Simulation summary

Within r2SCAN meta-GGA, LaY3Co (C2/m, No. 12) is found to have a local magnetic moment on La of 0.03 μ_B and a local magnetic moment on Co of 0.03 μ_B.

Na2LiUBr6 (P2_1/c, No. 14) was studied in r2SCAN+U, where its local magnetic moment on U equals 2.78 μ_B.

TlCr(PO4)2 (R-3, No. 148) was studied in r2SCAN+U, where its local magnetic moment on Tl equals -0.20 μ_B and its local magnetic moment on Cr equals 1.71 μ_B.

Fe2Co5 (C2/m) was studied in r2SCAN meta-GGA, where its local magnetic moment on Fe equals 3.00 μ_B.

Mg2CrN3 (Cmc2_1, No. 36) was studied in r2SCAN meta-GGA, where its local magnetic moment on Cr equals 0.90 μ_B.

Within r2SCAN+rVV10, UI2Br2 (C2/c) is found to have a local magnetic moment on U of 2.05 μ_B, a local magnetic moment on I of -0.07 μ_B and a local magnetic moment on Br of -0.03 μ_B.

Within r2SCAN meta-GGA, Cs3NaZn2F9 (P-3m1, No. 164) is found to have a local magnetic moment on Zn of 0.15 μ_B.

Rb3PuCl7 (Cm, No. 8) was studied in r2SCAN+rVV10, where its local magnetic moment on Pu equals 3.87 μ_B.

Cs3Cu2MnBr8 (P-3m1, No. 164) was studied in r2SCAN+U+rVV10, where its local magnetic moment on Cu equals -0.26 μ_B and its local magnetic moment on Mn equals 4.47 μ_B.

KGeVS3 (P21/m) was studied in r2SCAN meta-GGA, where its local magnetic moment on V equals 1.73 μ_B.

LiNiScF6 (P4_2nm, No. 102) was studied in r2SCAN+U, where its local magnetic moment on Ni equals 1.76 μ_B.

Pb2US4 (Pbam, No. 55) was studied in r2SCAN+rVV10, where its local magnetic moment on U equals 1.91 μ_B.

Within r2SCAN+rVV10, NaNiPaTe3 (P21/m) is found to have a local magnetic moment on Ni of -0.23 μ_B and a local magnetic moment on Pa of 0.30 μ_B.

Within r2SCAN meta-GGA, Ta2Co3Ni2 (C2/m, No. 12) is found to have a local magnetic moment on Ta of -0.17 μ_B and a local magnetic moment on Ni of 0.04 μ_B.

Within r2SCAN+U, MgNiAu2O6 (C2/c) is found to have a local magnetic moment on Ni of 1.42 μ_B and a local magnetic moment on Au of -0.12 μ_B.

LaAg2CuF8 (P-1, No. 2) was studied in r2SCAN meta-GGA, where its local magnetic moment on Ag equals -0.30 μ_B and its local magnetic moment on Cu equals 0.70 μ_B.